First-principles data

According to HSE06, Ba2TiO4 (I4/mmm, no. 139) has a computed least direct gap of 3.47 eV. At the HSE06 level, KCeTiO4 (P4/nmm, no. 129) shows a computed least direct gap of 1.77 eV.